We ran HSE on Cl on the Te site in Te1 Zr7 (Fm-3m) (1 out of 4) and found that its near-Fermi-level density of states (DOS, window half-width ≈ 0.4 eV) is 0.935 states/eV per atom.

When Ta1 W2 (I4/mmm) is calculated with LAK, the near-Fermi-level density of states (DOS, window half-width ≈ 0.4 eV) is 0.453 states/eV per atom.

We ran GGA-PBEsol on Mo3 S6 Sn1 Te2 (P3m1) and found that its near-Fermi-level density of states (DOS, window half-width ≈ 0.4 eV) is 0.141 states/eV per atom.

We ran GGA-PBEsol on Ti on the Mn site in Mn1 Ni2 Zn1 (P4/mmm) (1 out of 8) and found that its near-Fermi-level density of states (DOS, window half-width ≈ 0.4 eV) is 0.546 states/eV per atom, its spin polarisation in the vicinity of the Fermi level is -14.26 %, its M_tot per cell is 32.22 Bohr magnetons and its maximum site-projected spin moment is 3.497 Bohr magnetons.

When Re3 S6 Se4 W2 (Cm) (under 2 GPa pressure) is calculated with r2SCAN+D3(BJ), the near-Fermi-level density of states (DOS, window half-width ≈ 0.4 eV) is 0.305 states/eV per atom.

We ran LDA on Mn3 Si1 (P4/mmm) and found that its near-Fermi-level density of states (DOS, window half-width ≈ 0.4 eV) is 1.245 states/eV per atom.

We ran LDA on Mo2 S8 Ta1 W1 (P3m1) and found that its near-Fermi-level density of states (DOS, window half-width ≈ 0.4 eV) is 0.185 states/eV per atom.

When Ca1 La2 Zn1 (P4/mmm) is calculated with OFR2, the near-Fermi-level density of states (DOS, window half-width ≈ 0.4 eV) is 1.228 states/eV per atom.